formula & symmetry & method & result \\
\hline
monoclinic Rh$_2$GaP (rhodium gallium phosphide) & P2$_1$/c & DFT-r2SCAN & average Rh Bader charge -0.30 e; average Ga Bader charge 0.58 e; average P Bader charge 0.02 e \\
tetragonal V-Mo-Al compound V$_4$MoAl & P4/mmm & DFT-r2SCAN & V 3d partial density of states at the Fermi level per eV per V atom 0.50; Mo 4d partial density of states at the Fermi level per eV per Mo atom 0.28; Al 3p partial density of states at the Fermi level per eV per Al atom 0.20 \\